{"compound": "hexagonal ZrPtAl", "space_group": "#190", "method": "TM", "remark": "doubtful: the average over energy may be far from the value at the Fermi level itself, and can even change the other way", "density of states within about 0.4 eV of the Fermi level [states/eV per atom]": 0.465}
{"compound": "orthorhombic CrPd6Zn", "space_group": "#47", "system": "Ni-on-Zn substitution (Ni(Zn)), 1 of 4 replaced", "method": "HISS", "density of states within about 0.4 eV of the Fermi level [states/eV per atom]": 0.374, "spin polarisation near the Fermi level [%]": -38.50, "net spin moment of the cell [μB]": 5.674, "largest spin moment on one atom [μB]": 3.754}
{"compound": "Mn3Pd5", "space_group": "P4/mmm", "system": "spins alternating (110) planes", "method": "PBEsol", "density of states within about 0.4 eV of the Fermi level [states/eV per atom]": 0.494, "largest spin moment on one atom [μB]": 3.645, "energy relative to the ferromagnetic start [meV per Mn atom]": -292.4, "lab value": "Mn3Pd5 (orthorhombic, Cmmm): ordered moment = 4.2 μB (powder, for Mn, one of two inequivalent Mn sites, neutron diffraction)"}
{"compound": "trigonal CuGe4", "space_group": "#152", "method": "PBEsol", "density of states within about 0.4 eV of the Fermi level [states/eV per atom]": 0.409}
{"compound": "tetragonal In9Sn2Bi", "space_group": "#123", "system": "neutral antisite Sn on the In sublattice (Sn(In)) (site 2 of 4), calculated in a cell of 24 atoms", "method": "LDA", "density of states within about 0.4 eV of the Fermi level [states/eV per atom]": 0.493}
{"compound": "tetragonal YNi2Ge2", "space_group": "#129", "method": "HSE06", "density of states within about 0.4 eV of the Fermi level [states/eV per atom]": 0.372}
{"compound": "VTaNbC3", "space_group": "P3m1", "system": "Hf substituting for V (site 1 of 2), 16.7% Hf", "method": "PBEsol", "density of states within about 0.4 eV of the Fermi level [states/eV per atom]": 0.410}
{"compound": "tetragonal Ca7Bi3O2", "space_group": "#139", "system": "+2.4% (001) biaxial strain", "method": "r²SCAN", "density of states within about 0.4 eV of the Fermi level [states/eV per atom]": 0.432, "mean in-plane stress, positive in tension [GPa]": 1.424}
{"compound": "orthorhombic Co2NiCu5", "space_group": "#25", "system": "neutral antisite Cu on the Co sublattice (Cu(Co)) (site 2 of 2), calculated in a cell of 32 atoms", "method": "LDA", "density of states within about 0.4 eV of the Fermi level [states/eV per atom]": 0.806, "spin polarisation near the Fermi level [%]": -40.09, "net spin moment of the cell [μB]": 10.95, "largest spin moment on one atom [μB]": 1.515}
{"compound": "orthorhombic Zr2Ti2IrCu", "space_group": "#25", "system": "2:2 superlattice", "method": "r2SCAN+SOC", "density of states within about 0.4 eV of the Fermi level [states/eV per atom]": 0.754}
{"compound": "tetragonal Ti2ON", "space_group": "#123", "method": "PBEsol", "density of states within about 0.4 eV of the Fermi level [states/eV per atom]": 0.531}
{"compound": "Ti8CN4", "space_group": "R-3m", "system": "neutral N vacancy (site 1 of 2), 26-atom cell", "method": "HSEsol", "density of states within about 0.4 eV of the Fermi level [states/eV per atom]": 0.454}
{"compound": "TiRu4Al3", "space_group": "I4/mmm", "method": "HSE06", "density of states within about 0.4 eV of the Fermi level [states/eV per atom]": 0.534}
{"compound": "tetragonal FeNi6", "space_group": "#139", "system": "Li-on-Ni substitution (Li(Ni)) (site 3 of 3), x_Li = 3.33%", "method": "r²SCAN", "density of states within about 0.4 eV of the Fermi level [states/eV per atom]": 0.957, "spin polarisation near the Fermi level [%]": -68.92, "net spin moment of the cell [μB]": 33.45, "largest spin moment on one atom [μB]": 2.871}
{"compound": "orthorhombic Ga2Se3", "space_group": "#60", "method": "mBEEF", "density of states within about 0.4 eV of the Fermi level [states/eV per atom]": 0.306}
{"compound": "TiRhAs", "space_group": "P31m", "system": "Mg substituting for Ti, 1 in 9", "method": "r2SCAN+rVV10", "density of states within about 0.4 eV of the Fermi level [states/eV per atom]": 0.695}